## ScCuSrS3 (P21/m, No. 11)
r2SCAN meta-GGA results
CBM effective mass: 0.64 m_0

## Ac2YCs3S6 (C2/m, No. 12)
r2SCAN+rVV10 results
CBM effective mass: 0.54 m_0

## Mg2OsH4 (Cmcm)
r2SCAN meta-GGA results
CBM effective mass: 0.84 m_0

## VMgLa2O6 (R-3, No. 148)
r2SCAN+U results
CBM effective mass: 6.20 m_0

## K3SbBr2F6 (C2/m, No. 12)
r2SCAN meta-GGA results
CBM effective mass: 1.20 m_0

## CrMo2Si6 (C222, No. 21)
r2SCAN meta-GGA results
CBM effective mass: 0.63 m_0

## WAu2S4 (I-42m, No. 121)
r2SCAN-L results
CBM effective mass: 0.48 m_0

## BiBaBS4 (C2/m, No. 12)
r2SCAN meta-GGA results
CBM effective mass: 0.61 m_0

## hexagonal diamond Si (P63/mmc, No. 194), +0.75% shear strain between [11-20] and [0001]
r2SCAN meta-GGA results
remark: doubtful
CBM effective mass: 0.27 m_0
experiment: unstrained Si (phase not stated): electron mass 0.19 m_e (smallest effective mass)

## MgBe2Zn3Te6 (P3m1)
HLE16 results
CBM effective mass: 0.21 m_0

## RhTiAs (F-43m, No. 216)
DFT-LDA results
CBM effective mass: 0.57 m_0

## AuCsTeSe2 (C2/c, No. 15)
PBEsol+D3(BJ) results
remark: doubtful: the gap is so narrow that the bands may be inverted
CBM effective mass: 0.15 m_0

## Ba6N3HCl2 (P-3m1)
r2SCAN+rVV10 results
CBM effective mass: 0.71 m_0

## MoZn2MgN4 (I-42m, No. 121)
r2SCAN meta-GGA results
CBM effective mass: 0.69 m_0

## BeMg3SeTe3 (Pmm2, No. 25)
mBJ results
CBM effective mass: 0.32 m_0

## ZnTlNaF6 (P-31c, No. 163)
r2SCAN meta-GGA results
CBM effective mass: 0.73 m_0

## TiNbO4 (C2/m)
r2SCAN+U results
CBM effective mass: 2.00 m_0

## ZnSn3Cd2O6 (P4mm, No. 99)
rVV10 results
CBM effective mass: 0.45 m_0

## LaFCl2 (R3m, No. 160), at 8 GPa
HSE06+D3 results
remark: doubtful: two programs disagree under rev-vdW-DF2
CBM effective mass: 0.78 m_0

## K3As (P63/mmc, No. 194)
r2SCAN+rVV10 results
CBM effective mass: 0.17 m_0

## WMo2S3Se3 (Cm)
mTASK results
remark: doubtful
CBM effective mass: 0.67 m_0

## Ga4TeSeS2, isolated sheet
MS2 results
CBM effective mass: 0.25 m_0

## VKTeO6 (P-31c, No. 163)
r2SCAN meta-GGA results
CBM effective mass: 1.20 m_0